DFT results

Formula  Symmetry  Theory  Result
YCuP  P-6m2, No. 187  r2SCAN  resistivity times mean free path, ρλ (in the basal plane) 16.29 10⁻¹⁶ Ω m²; resistivity times mean free path, ρλ (along c) 16.41 10⁻¹⁶ Ω m²
Sc2CuAl3  Pmm2, No. 25  r2SCAN  unscreened plasma energy of free electrons 4.27 eV; least unscreened plasma energy over polarisations 3.72 eV; lowest plasmon 14.48 eV; plasmonic quality −ε1/ε2 at 633 nm 0.28; sunlight absorbed by an opaque piece 43 %; daylight through a 10 nm film 34 %